PW91 predicts that Co₃Ge₂SiTi₃ (space group P6̄) has a magnetic moment per formula unit of 0.17 μB.

r²SCAN+rVV10 predicts that GeMg₂Se₄ (space group I4̄2m) has a magnetic moment per formula unit of 0.00 μB.